Simulation summary

r2SCAN predicts that La2RuH4 [I4/mmm] has a crystal density of 6.67 g/cm^3, an E_hull (compound itself excluded from the hull) of 35 meV/atom and an electronic density of states at the Fermi level N(E_F) of 0.08 per eV per atom.

r2SCAN gives Mg1 P1 Pd5 [P4/mmm, tetragonal] a crystal density of 9.25 g/cm^3, an E_hull (compound itself excluded from the hull) of -65 meV/atom, a cohesive energy of the solid of 4.26 eV atom⁻¹ and an electronic density of states at the Fermi level N(E_F) of 0.26 per eV per atom.